r²SCAN+U predicts that CuF₆GaNi (P-31c, no. 163) has a ⟨q_Bader⟩(Cu) of 0.89 e, a ⟨q_Bader⟩(Ni) of 1.47 e, a ⟨q_Bader⟩(Ga) of 2.18 e and a ⟨q_Bader⟩(F) of -0.76 e.